{"formula": "monoclinic ZrO2", "sg": "P21/c", "case": "Ca on Zr's site next to Cl on O's site", "xc": "r²SCAN", "remark": "the host may rearrange around Ca_Zr–Cl_O(+3); Ca_Zr–Cl_O(+3) may not be converged; the host may rearrange around Ca_Zr–Cl_O(+2); a lower state of Ca_Zr–Cl_O(+2) may be missing", "transition level above valence band (+3/+2) [eV]": -0.32}